MnCo3Ga4 (P4/mmm, #123), (0 0 1)-oriented surface, outermost layer a half layer of Mn, subsurface Ga by DFT-r2SCAN -> shift of the outer Mn atoms toward the vacuum, relative to the slab midplane -0.06 Å
Ba4Hf3S10 (I4/mmm, #139) by r2SCAN+rVV10 -> atomic volume 25.7 Å³/atom